Calculated properties

formula & symmetry & functional & result \\
\hline
CdZn$_{2}$S$_{3}$ & Imm2, #44 & Stillinger-Weber (force field) & volume of the conventional unit cell 256.0 Å³; number of formula units Z 2 \\
Ga2Al6P6BiSb & Cm & PBEsol & volume of the conventional unit cell (Z = 2) 722.0 Å³ \\
Fe$_{3}$ReO$_{6}$ & P2$_{1}$/c, #14 & PBE+U & volume of the conventional unit cell (20 atoms) 223.4 Å³ \\
ZrMo$_{2}$O$_{8}$ (zirconium(IV) molybdate) & P-3m1, #164 & PET-OMAD-S+D3(BJ) (machine-learned potential) & volume of the conventional unit cell 173.4 Å³; number of atoms in the cell 11; volume per atom 15.77 Å³ \\